First-principles data

G0W0 with the Bethe-Salpeter equation (from r2SCAN) predicts that O1-NiO2 (P-3m1) (remark: estimated for the indirect exciton, with the direct one at 1.90 eV) has a calculated G0W0+BSE optical gap of 1.67 eV.